crystal & space group & method & result \\
\hline
GdYCr₂O₈ & I4̄m2 & r2SCAN+U & per-atom electron population of the occupied Cr(3d) states 3.9; occupied Cr 3d band centre relative to the VBM -5.09 eV; per-atom electron population of the occupied O(2p) states 4.8; occupied O 2p band centre relative to the VBM -4.17 eV \\
Ni₁₄GaSi & P4/mmm & DFT (r2SCAN) & per-atom electron population of the occupied Si(3p) states 3.1; centre of gravity of the occupied Si 3p states with respect to the Fermi energy -5.05 eV \\
TlPmSiS₄ & P2₁/m & r2SCAN+rVV10 & per-atom electron population of the occupied Tl(6s) states 1.9; occupied Tl 6s band centre relative to the VBM -3.55 eV; per-atom electron population of the occupied Tl(6p) states 0.8; per-atom electron population of the occupied Pm(5d) states 1.7; per-atom electron population of the occupied Si(3p) states 2.2; per-atom electron population of the occupied S(3p) states 4.7 \\
YMnB & P4/nmm & r2SCAN+rVV10 & per-atom electron population of the occupied Y(4d) states 1.9; centre of gravity of the occupied Y 4d states with respect to the Fermi energy -1.87 eV; per-atom electron population of the occupied Mn(3d) states 5.8; centre of gravity of the occupied Mn 3d states with respect to the Fermi energy -2.21 eV; per-atom electron population of the occupied B(2p) states 2.7; centre of gravity of the occupied B 2p states with respect to the Fermi energy -2.69 eV \\
K₃Cd₂RhO₆ & C2/m & DFT (r2SCAN) & per-atom electron population of the occupied O(2p) states 5.1; centre of gravity of the occupied O 2p states with respect to the Fermi energy -2.61 eV \\
LaZn₂Al & Cmcm & DFT (r2SCAN) & per-atom electron population of the occupied La(5d) states 2.8; centre of gravity of the occupied La 5d states with respect to the Fermi energy -2.26 eV; per-atom electron population of the occupied La(4f) states 0.2; centre of gravity of the occupied La 4f states with respect to the Fermi energy -1.54 eV; per-atom electron population of the occupied Zn(3d) states 9.9; centre of gravity of the occupied Zn 3d states with respect to the Fermi energy -7.49 eV \\
Rb₂SnGe₃O₉ & P6₃/m & DFT (r2SCAN) & per-atom electron population of the occupied Rb(4p) states 6.0; occupied Rb 4p band centre relative to the VBM -8.42 eV; per-atom electron population of the occupied Sn(5s) states 0.6; occupied Sn 5s band centre relative to the VBM -6.47 eV; per-atom electron population of the occupied Sn(5p) states 0.9; occupied Sn 5p band centre relative to the VBM -3.79 eV \\
LaIr2Si4 & Pnma & DFT (r2SCAN) & per-atom electron population of the occupied Si(3p) states 2.6; centre of gravity of the occupied Si 3p states with respect to the Fermi energy -4.14 eV \\
Ta₄NiGa & I422 & DFT (r2SCAN) & per-atom electron population of the occupied Ta(5d) states 4.0; centre of gravity of the occupied Ta 5d states with respect to the Fermi energy -2.01 eV; per-atom electron population of the occupied Ni(3d) states 8.7; centre of gravity of the occupied Ni 3d states with respect to the Fermi energy -2.52 eV; per-atom electron population of the occupied Ga(4s) states 1.1; centre of gravity of the occupied Ga 4s states with respect to the Fermi energy -7.63 eV \\
TiZnAl₆ & P4/mmm & DFT (r2SCAN) & per-atom electron population of the occupied Ti(3d) states 3.2; centre of gravity of the occupied Ti 3d states with respect to the Fermi energy -1.53 eV; per-atom electron population of the occupied Zn(3d) states 9.9; centre of gravity of the occupied Zn 3d states with respect to the Fermi energy -7.86 eV; per-atom electron population of the occupied Al(3p) states 2.3; centre of gravity of the occupied Al 3p states with respect to the Fermi energy -4.06 eV \\
SrCu2AgSb2 & P-3m1 & DFT (r2SCAN) & per-atom electron population of the occupied Cu(3d) states 9.8; centre of gravity of the occupied Cu 3d states with respect to the Fermi energy -2.95 eV; per-atom electron population of the occupied Ag(4d) states 9.9; centre of gravity of the occupied Ag 4d states with respect to the Fermi energy -4.89 eV; per-atom electron population of the occupied Sb(5s) states 1.7; centre of gravity of the occupied Sb 5s states with respect to the Fermi energy -9.52 eV \\
Sc₅Rh₂In₄ & Pbam & DFT (r2SCAN) & per-atom electron population of the occupied In(5p) states 2.5; centre of gravity of the occupied In 5p states with respect to the Fermi energy -2.48 eV \\
LaNiIn₄ & Pmma & DFT (r2SCAN) & per-atom electron population of the occupied In(5s) states 1.1; centre of gravity of the occupied In 5s states with respect to the Fermi energy -5.85 eV; per-atom electron population of the occupied In(5p) states 2.0; centre of gravity of the occupied In 5p states with respect to the Fermi energy -3.40 eV \\
BaBiF₆ & R3̄m & DFT (r2SCAN) & per-atom electron population of the occupied F(2p) states 5.6; occupied F 2p band centre relative to the VBM -3.45 eV \\
C₁₃H₁₃O₅PW & P1̄ & r2SCAN+rVV10 & per-atom electron population of the occupied P(3p) states 2.7; occupied P 3p band centre relative to the VBM -2.92 eV; per-atom electron population of the occupied O(2p) states 4.4; occupied O 2p band centre relative to the VBM -6.31 eV \\
C₁₄H₁₈Cl₂N₆O₆ & P1̄ & r2SCAN+rVV10 & per-atom electron population of the occupied C(2p) states 2.4; occupied C 2p band centre relative to the VBM -5.80 eV; per-atom electron population of the occupied H(1s) states 0.6; occupied H 1s band centre relative to the VBM -6.15 eV; per-atom electron population of the occupied O(2p) states 4.4; occupied O 2p band centre relative to the VBM -4.56 eV \\
Ti₅Ga₂As₂ & Cmce & DFT (r2SCAN) & per-atom electron population of the occupied As(4s) states 1.6; centre of gravity of the occupied As 4s states with respect to the Fermi energy -11.68 eV; per-atom electron population of the occupied As(4p) states 3.9; centre of gravity of the occupied As 4p states with respect to the Fermi energy -3.72 eV \\
NiMn₂Te₆ & P3̄1m & r2SCAN+rVV10 & per-atom electron population of the occupied Te(5p) states 4.3; centre of gravity of the occupied Te 5p states with respect to the Fermi energy -3.14 eV \\
La₅Ru₂Pt & I4/mcm & DFT (r2SCAN) & per-atom electron population of the occupied Pt(5d) states 9.0; centre of gravity of the occupied Pt 5d states with respect to the Fermi energy -3.05 eV \\
La₂Ir₃AgSb₄ & P4̄m2 & DFT (r2SCAN) & per-atom electron population of the occupied La(5d) states 2.2; centre of gravity of the occupied La 5d states with respect to the Fermi energy -2.55 eV; per-atom electron population of the occupied La(4f) states 0.2; centre of gravity of the occupied La 4f states with respect to the Fermi energy -1.62 eV; per-atom electron population of the occupied Ir(5d) states 8.2; centre of gravity of the occupied Ir 5d states with respect to the Fermi energy -2.80 eV \\
Sc₂ZrRh₃ & Cmmm & DFT (r2SCAN) & per-atom electron population of the occupied Sc(3d) states 1.7; centre of gravity of the occupied Sc 3d states with respect to the Fermi energy -2.84 eV; per-atom electron population of the occupied Zr(4d) states 2.9; centre of gravity of the occupied Zr 4d states with respect to the Fermi energy -3.25 eV; per-atom electron population of the occupied Rh(4d) states 8.4; centre of gravity of the occupied Rh 4d states with respect to the Fermi energy -3.17 eV \\
SrPdNpO₆ & P3̄1c & DFT (r2SCAN) & per-atom electron population of the occupied Pd(4d) states 7.8; occupied Pd 4d band centre relative to the VBM -4.09 eV; per-atom electron population of the occupied Np(6d) states 1.6; occupied Np 6d band centre relative to the VBM -3.92 eV; per-atom electron population of the occupied Np(5f) states 3.6; occupied Np 5f band centre relative to the VBM -1.59 eV \\
Na₂Au₂Zn & Immm & DFT (r2SCAN) & per-atom electron population of the occupied Au(5d) states 9.8; centre of gravity of the occupied Au 5d states with respect to the Fermi energy -4.64 eV; per-atom electron population of the occupied Zn(3d) states 10; centre of gravity of the occupied Zn 3d states with respect to the Fermi energy -7.62 eV \\
SrCuTeF & P4/nmm & DFT (r2SCAN) & per-atom electron population of the occupied Cu(3d) states 9.9; occupied Cu 3d band centre relative to the VBM -2.32 eV; per-atom electron population of the occupied Te(5s) states 1.8; occupied Te 5s band centre relative to the VBM -11.71 eV; per-atom electron population of the occupied Te(5p) states 5.1; occupied Te 5p band centre relative to the VBM -3.23 eV \\
Pd₃CuAg₂ & P3̄m1 & DFT (r2SCAN) & per-atom electron population of the occupied Pd(4d) states 9.4; centre of gravity of the occupied Pd 4d states with respect to the Fermi energy -2.33 eV; per-atom electron population of the occupied Cu(3d) states 9.8; centre of gravity of the occupied Cu 3d states with respect to the Fermi energy -2.05 eV; per-atom electron population of the occupied Ag(4d) states 9.9; centre of gravity of the occupied Ag 4d states with respect to the Fermi energy -4.49 eV \\
RbK₂AgF₄ & Cmcm & DFT (r2SCAN) & per-atom electron population of the occupied Rb(4p) states 6.0; occupied Rb 4p band centre relative to the VBM -9.01 eV; per-atom electron population of the occupied K(3p) states 6.0; occupied K 3p band centre relative to the VBM -11.25 eV; per-atom electron population of the occupied Ag(4d) states 9.9; occupied Ag 4d band centre relative to the VBM -1.12 eV \\
wurtzite-stannite Ag₂HgSnSe₄ & - & r2SCAN+rVV10 & per-atom electron population of the occupied Sn(5p) states 2.0; per-atom electron population of the occupied Se(4p) states 4.7; centre of gravity of the occupied Se 4p states with respect to the Fermi energy -2.98 eV \\
ZrCu₇Ga₅ & Imm2 & DFT (r2SCAN) & per-atom electron population of the occupied Ga(4p) states 2.5; centre of gravity of the occupied Ga 4p states with respect to the Fermi energy -3.91 eV \\
Ba₂MgRh₄Sn₃ & P4̄m2 & DFT (r2SCAN) & per-atom electron population of the occupied Ba(5p) states 6.0; centre of gravity of the occupied Ba 5p states with respect to the Fermi energy -13.38 eV; per-atom electron population of the occupied Rh(4d) states 8.7; centre of gravity of the occupied Rh 4d states with respect to the Fermi energy -2.16 eV; per-atom electron population of the occupied Sn(5s) states 1.5; centre of gravity of the occupied Sn 5s states with respect to the Fermi energy -7.73 eV \\
TaNb₆Pd & Pm3̄ & DFT (r2SCAN) & per-atom electron population of the occupied Ta(5d) states 3.9; centre of gravity of the occupied Ta 5d states with respect to the Fermi energy -1.83 eV; per-atom electron population of the occupied Nb(4d) states 4.2; centre of gravity of the occupied Nb 4d states with respect to the Fermi energy -1.90 eV; per-atom electron population of the occupied Pd(4d) states 9.0; centre of gravity of the occupied Pd 4d states with respect to the Fermi energy -3.86 eV \\
Na₃Sc₂AlO₆ & C2/m & DFT (r2SCAN) & per-atom electron population of the occupied Sc(3d) states 1.2; occupied Sc 3d band centre relative to the VBM -2.11 eV; per-atom electron population of the occupied Al(3p) states 0.6; occupied Al 3p band centre relative to the VBM -3.06 eV; per-atom electron population of the occupied O(2p) states 5.1; occupied O 2p band centre relative to the VBM -1.59 eV \\
HfCo6Ge6 & P6/mmm & DFT (r2SCAN) & per-atom electron population of the occupied Hf(5d) states 3.3; centre of gravity of the occupied Hf 5d states with respect to the Fermi energy -3.46 eV; per-atom electron population of the occupied Co(3d) states 8.0; centre of gravity of the occupied Co 3d states with respect to the Fermi energy -1.90 eV; per-atom electron population of the occupied Ge(4s) states 1.4; centre of gravity of the occupied Ge 4s states with respect to the Fermi energy -9.46 eV \\